DFT results

crystal, symmetry, system, method, remark, E_f [eV per atom], observed
CsCl-type ScAl, -, -, r²SCAN, -, -0.5, -
trifluorosulfonium tetrafluoroborate, "P31c, no. 159", -, r2SCAN+rVV10, -, -2.4, (SF3)(BF4) (phase not stated): formation enthalpy -2025 kJ/mol (298 K)
Y2Zn2S5, "C2/c, no. 15", -, r²SCAN, -, -1.7, -
NiCu2Zn2, "Cmmm, no. 65", -, r²SCAN, -, -0.1, -
PtTe, "R3m, no. 160", spin-unpolarized, r²SCAN, -, -0.2, -
SrGa2Ge2, "P-3m1, no. 164", -, r²SCAN, -, -0.4, -
Cu2HgSnTe2Se2, "Fmm2, no. 42", -, optPBE-vdW, -, -0.2, -
MgAgPtZn, F-43m, -, rMS-RPBEl, -, -0.4, -
La3Pt3P2, Cmcm, -, PBEsol, -, -1.2, -
ordered CdS0.2Te0.8, "Cm, no. 8", -, N12, doubtful: it includes the strain energy of another functional's geometry, -0.4, -
Sc6Zn2HgAl3, "Cmmm, no. 65", -, r²SCAN, -, -0.5, -
SnSi6C2Ge5, "R3m, no. 160", -, PBEsol, -, 0.3, -
Ta2Co7, "C2/m, no. 12", -, r2SCAN+rVV10, doubtful: it includes the strain energy of another functional's geometry, -0.1, -
Gd2MoO5, I4/m, -, r²SCAN, -, -3.1, -
Tl2PuTe2O8, "P-1, no. 2", -, r2SCAN+rVV10, -, -1.6, -
LaIrZn, "Pnma, no. 62", -, r²SCAN, -, -0.7, -
Sc3BC3, P4/mmm, -, r²SCAN, -, -0.7, -
In2GaAl3As6, "P31m, no. 157", -, r2SCAN+D3(BJ), doubtful: it includes the strain energy of another functional's geometry, -0.5, -
AlSiP, "P3m1, no. 156", -, r2SCAN+rVV10, -, -0.4, -
Fe5Rh6Zn, Immm, -, r²SCAN, -, -0.3, -
MoNi3, "Pm-3n, no. 223", -, PET-OMat-S (machine-learned potential), -, 0.0, -
LiCr(PO4)(OH), "P-1, no. 2", -, r2SCAN+U, -, -2.3, -
Ag3PSe4, "R3, no. 146", spin-unpolarized, r2SCAN+rVV10, -, -0.1, -
PdHfF6, "P-31c, no. 163", -, r²SCAN, -, -3.0, -
CaLa2Al2, "Cmmm, no. 65", -, mBEEF, -, -0.3, -
copper(I) tetrachloroaluminate, "I-4, no. 82", -, r2SCAN+D3(BJ)+SOC, -, -1.4, -
Ni2Pd4Cu3In3, "P3m1, no. 156", -, rSCAN, doubtful: it includes the strain energy of another functional's geometry, -0.2, -
WTeSe, "R3m, no. 160", -, r2SCAN+rVV10, -, -0.3, -
LuH2Se2Cl, "P2_1/m, no. 11", -, LDA, doubtful: it relaxed to a cell whose proportions differ from the given one's by over 8%, -1.0, -
Cd3Te2S, "P3m1, no. 156", -, r²SCAN, -, -0.6, -
Ag4ZnAl, "Cmmm, no. 65", -, r²SCAN, -, 0.0, -
Mg2NbRh3, "P4/mmm, no. 123", -, r²SCAN, -, -0.6, -